| Crystal | Space group | Case | Theory | Remark | Result |
|---|---|---|---|---|---|
| GaAs (110)/Te₃SeO₈ (001) interface | - | - | r2SCAN+rVV10 with HSE06 band edges | - | valence offset (film less substrate) 2.02 eV; conduction offset (film less substrate) -0.60 eV |
| UGa2 | P6/mmm | - | GGA-PBEsol | doubtful: the cell's symmetry or starting geometry may have kept it from a lower structure | lowest optical phonon at the zone centre (negative if imaginary) 111.4 cm⁻¹ |
| Pb₃HgTe₄ | No. 123 | at 2 GPa | HSE | doubtful: the average over energy may be far from the value at the Fermi level itself, and can even change the other way | density of states within about 0.2 eV of the Fermi level 0.225 states/eV per atom |
| ordered CdTe₀.₅Se₀.₅ | No. 115 | Te interstitial, in the growth that favours it most | r2SCAN+rVV10 with HSE06 band edges | - | formation energy with Fermi level in mid gap 1.65 eV |
| TiNb₂Cd | No. 131 | - | r2SCAN-L | - | density of states within about 0.4 eV of the Fermi level 1.256 states/eV per atom |
| Y₃PtGa₃Ge₂ | No. 189 | - | r²SCAN | - | absorption of a small sphere in water (400 to 700 nm) 10 μm²/μm³; absorption of a small sphere in water (700 to 1350 nm) 4.4 μm²/μm³ |
| La6In2Ga | P-62m | - | r²SCAN | - | formation energy -0.49 eV/atom |
| Lu₁₁Y₅O₂₄ | No. 5 | - | r²SCAN | without LO-TO splitting | highest zone-center phonon frequency 607 cm-1 |
| ordered ZnMo₀.₅W₀.₅S₄ | No. 3 | - | r2SCAN+rVV10+SOC | - | computed band gap 0.00 eV |
| Sc2CrAlC | P4/mmm | - | r²SCAN | - | states at the Fermi level 0.28 per eV per atom |
| Ti₆₄Ni₃₆ glass | - | - | r²SCAN | a learned potential made the glass | density 5.90 g/cm³ |
| Mg₂NbMoO₆ | No. 146 | - | r2SCAN+U | - | mean spins with what they induce (Mo) 3 μB |
| BaO₃ | No. 41 | (010) facet, 7.1 Å film | r2SCAN+D3(BJ) | - | surface ionization energy 4.60 eV |
| Rb₄Np₃PuS₈ | No. 166 | - | r2SCAN+rVV10 | - | electrons per atom (filled shells, Rb 4p) 6.0; band centre from the valence band top (filled shells, Rb 4p) -11.80 eV; electrons per atom (filled shells, Np 6d) 1.9; electrons per atom (filled shells, Np 5f) 4.2; band centre from the valence band top (filled shells, Np 5f) -0.52 eV; electrons per atom (filled shells, Pu 6d) 2.0 |
| S | No. 154 | - | r2SCAN, with a whole hole | - | cross-section at the first peak of the S K edge with a whole hole 0.434 Mb; first peak of the S K edge with a whole hole 2472.0 eV; first inflection of the S K edge with a whole hole 2471.5 eV; tallest peak of the S K edge with a whole hole 2472.0 eV |
| Ba2La3Cr3Ti2O15 | Cmmm | - | r2SCAN+U shifted to the HSE06 gap | - | refractive index at 589 nm (along a) 2.35; refractive index at 589 nm (along b) 2.37; refractive index at 589 nm (along c) 2.33 |